Calculated properties

Formula & Space group & Functional & Remark & Result \\
\hline
SbSiTe3 & R-3, #148 & HSE06+D3 & - & total magnetization per formula unit 0.00 μB \\
Cs$_2$NaCrF$_6$ & Fm$\bar{3}$m & LDA & - & total magnetic moment 3.0 μB per formula unit \\
CsAgCu$_2$S$_2$ & C2/m & r²SCAN & - & magnetic moment 0.00 μB/formula unit \\
LiEuGa & P6$_3$mc & PBE+U & another spin order may be lower & total magnetic moment per formula unit 3.75 μB \\
chalcopyrite BeSnAs$_2$ & - & HSE06+D3 & - & magnetic moment per formula unit 0.00 μB \\
BaSiN$_2$ & Cmce & HSE06 & - & magnetic moment per formula unit 0.00 μB \\
Hf$_5$TiC$_6$ & P4/mmm & r²SCAN & - & total spin moment per formula unit 0.00 μB \\
Co2Pt2NiAl & P4mm & HSE06 & another spin order may be lower & total magnetic moment per formula unit 4.12 μB \\
cubic perovskite TlMnCl3 & Pm-3m & r²SCAN+U+rVV10 & - & net magnetic moment 0.00 μB/formula unit \\
NiAg & Pmma & r²SCAN & another spin order may be lower & total magnetic moment 0.51 μB per formula unit \\
Ti$_3$SiC & Pm$\bar{3}$m & r²SCAN & - & magnetic moment 0.00 μB/formula unit \\
beta-WP$_2$ & - & r²SCAN & - & total spin moment 0.00 μB/formula unit \\
MnNiP & P$\bar{6}$2m & r²SCAN & - & total magnetic moment per formula unit 0.00 μB \\
MgTlH$_3$ & Pm$\bar{3}$m & r²SCAN & - & magnetic moment 0.00 μB/formula unit \\
SiPF$_7$ & P2$_1$3 & r²SCAN & - & magnetic moment 0.00 μB/formula unit \\
SnFe$_3$Ge$_2$ & P6/mmm & LDA (VWN) & other calculations of this phase find no net moment & total magnetic moment per formula unit 3.71 μB \\
Pd$_2$TiAl & P6$_3$/mmc & r²SCAN & - & total spin moment 0.00 μB/formula unit \\
Mg$_{17}$Co$_3$O$_{20}$ & I4/m & HSE06 & - & net moment 0.00 μB/formula unit \\
HfZnGa$_{11}$As$_{13}$ & P1 & r²SCAN+rVV10 & - & magnetic moment per formula unit 0.00 μB \\
LaTc$_4$O$_{12}$ & Im$\bar{3}$m & r²SCAN & - & net magnetic moment 0.00 μB per formula unit \\
Sr$_3$WN$_4$ & P$\bar{4}$2$_1$c & PBE & - & total magnetization per formula unit 0.00 μB \\
MnCoP$_2$O$_7$ & C2 & PBE+U & - & magnetic moment 0.00 μB per formula unit \\
LaO$_2$ & I4/mmm & r²SCAN & - & total magnetic moment 1.00 μB/formula unit \\
Cs$_4$N$_2$Br$_3$ & C2/c & r²SCAN+rVV10 & - & magnetic moment 1.00 μB per formula unit \\